## VSi$_2$–CdTe (001) interface
r2SCAN with HSE06 band edges results
remark: this method failed a lab check: a barrier's change between two contacts on one III–V crystal; this method failed a lab check: a barrier's change between two nitrides or other such compounds on Si or Ge
Φ$_{Bn}$: 0.51 eV
Φ$_{Bp}$: 0.73 eV

## Si$_{0.9}$Al$_{0.1}$O$_{0.78}$N$_{0.78}$/4H-SiC stack
r2SCAN with hybrid band edges results
remark: a learned potential made the glass; this method failed a lab check: barrier for electrons
CBO (insulator minus the semiconductor): 2.324 eV

## Cd (0001) on top of SrMoO$_4$ (112)
r2SCAN+rVV10 with HSE06 band edges results
Φ$_{Bn}$: 0.86 eV

## orthorhombic Y$_3$Ge$_4$ (001)/rock-salt MgO (100) interface
r2SCAN+rVV10 with HSE06 band edges results
remark: this method failed a lab check: a barrier's change between two metals on one substrate
Φ$_{Bn}$: 2.28 eV
Φ$_{Bp}$: 4.41 eV

## cubic BaMoO$_3$ (100)/cubic ZnGa$_2$O$_4$ (100) interface
r2SCAN+rVV10 with HSE06 band edges results
remark: this method failed a lab check: a barrier's change between two metals on one substrate
Φ$_{Bn}$: 1.12 eV
Φ$_{Bp}$: 3.30 eV

## In (101) on top of MgSiN$_2$ (010)
r2SCAN+rVV10 with HSE06 band edges results
Φ$_{Bn}$: 2.86 eV

## NiSi on CdTe(001)
r2SCAN with HSE06 band edges results
remark: this method failed a lab check: a barrier's change between two contacts on one III–V crystal; this method failed a lab check: a barrier's change between two nitrides or other such compounds on Si or Ge
Φ$_{Bn}$: 0.513 eV
Φ$_{Bp}$: 0.730 eV

## CoIn2 on 4H-SiC(0001)
r2SCAN with HSE06 band edges results
remark: this method failed its lab check
Φ$_{Bn}$: 1.12 eV
Φ$_{Bp}$: 2.01 eV

## Cu–diamond (111) interface
r2SCAN with HSE06 band edges results
remark: this method failed its lab check
Φ$_{Bn}$: 4.35 eV
Φ$_{Bp}$: 0.95 eV
measured: Cu on C (diamond): Schottky barrier for holes 1.5 eV (film, (100) face, 298 to 973 K, B-doped about 1e17 cm-3, I-V thermionic emission fit)

## Au (111) on top of rutile-type TiO$_2$ (101)
r2SCAN+rVV10 with HSE06 band edges results
Φ$_{Bn}$: 0.717 eV
measured: Au on TiO2: Schottky barrier for electrons 0.95 eV (298 K, 35 nm sputtered Au, in air, barrier raised by adsorbed oxygen, current-voltage)

## Os–CdSe (0001) interface
r2SCAN with HSE06 band edges results
remark: this method failed a lab check: a barrier's change between two contacts on one III–V crystal; this method failed a lab check: a barrier's change between two nitrides or other such compounds on Si or Ge
Φ$_{Bn}$: -0.29 eV
Φ$_{Bp}$: 1.71 eV

## Al$_{0.6}$La$_{0.4}$O$_{0.91}$N$_{0.39}$/GaN stack
r2SCAN with hybrid band edges results
remark: a learned potential made the glass; this method failed a lab check: barrier for electrons
CBO (insulator minus the semiconductor): 1.684 eV

## hexagonal V$_2$AlC (0001)/rhombohedral InF$_3$ (0001) interface
r2SCAN+rVV10 with HSE06 band edges results
remark: this method failed a lab check: a barrier's change between two metals on one substrate
Φ$_{Bn}$: 0.12 eV
Φ$_{Bp}$: 6.32 eV

## hexagonal Ta$_2$GaC (0001)/cubic ZnSe (110) interface
r2SCAN+rVV10 with HSE06 band edges results
remark: this method failed a lab check: a barrier's change between two metals on one substrate
Φ$_{Bn}$: 0.191 eV
Φ$_{Bp}$: 2.15 eV

## ML α-In$_2$Se$_3$ (tetrahedral In down)/Ru (0001)
r2SCAN+rVV10 with HSE06 band edges results
remark: the sheet didn't stay whole; this method failed a lab check: a barrier's change between two contacts, against spectra
Φ$_{Bn}$: -0.025 eV
Φ$_{Bp}$: 1.563 eV

## hexagonal Ti (10$\bar{1}$0)/cubic BaS (100) interface
r2SCAN+rVV10 with HSE06 band edges results
remark: this method failed a lab check: a barrier's change between two metals on one substrate
Φ$_{Bn}$: 0.259 eV
Φ$_{Bp}$: 2.81 eV

## CoSi(001)/Si(001) interface with As substituted for Si, at a coverage of 1.35 × 10¹⁴ atoms cm⁻²
r2SCAN meta-GGA results
remark: a nearly equal site gives another shift; an idealized interface; this method failed its lab check
Schottky barrier height for electrons: 0.33 eV
Φ$_{Bp}$: 0.44 eV

## Pm-3m PrHg(110) on R-3 MgTiO3(01-12)
r2SCAN+rVV10 with HSE06 band edges results
remark: this method failed a lab check: a barrier's change between two metals on one substrate; 4f levels left out
Φ$_{Bn}$: 0.64 eV
Φ$_{Bp}$: 4.63 eV

## Al (001) on top of β-gallia-type Al$_2$O$_3$ (100)
r2SCAN+rVV10 with HSE06 band edges results
Φ$_{Bn}$: 3.22 eV
measured: Al on Al2O3: Schottky barrier for electrons 1.49 eV (film, interface of oxide with parent Al electrode, internal photoemission)

## TiN (001) on top of YF$_3$ (001)
r2SCAN+rVV10 with HSE06 band edges results
Φ$_{Bn}$: 2.94 eV

## CrP$_2$–α-Ga$_2$O$_3$ (0001) interface
r2SCAN with HSE06 band edges results
remark: this method failed its lab check
Φ$_{Bn}$: 1.11 eV
Φ$_{Bp}$: 3.51 eV

## Zr$_2$Rh–AlSb (001) interface
r2SCAN with HSE06 band edges results
remark: this method failed its lab check
Φ$_{Bn}$: 0.81 eV
Φ$_{Bp}$: 0.76 eV

## TaNi$_2$–4H-SiC (0001) interface
r2SCAN with HSE06 band edges results
remark: this method failed its lab check
Φ$_{Bn}$: 1.57 eV
Φ$_{Bp}$: 1.57 eV

## NiGe–AlGaSb$_2$ (110) interface
r2SCAN with HSE06 band edges results
remark: this method failed a lab check: a barrier's change between two contacts on one III–V crystal; this method failed a lab check: a barrier's change between two nitrides or other such compounds on Si or Ge
Φ$_{Bn}$: 0.31 eV
Φ$_{Bp}$: 0.54 eV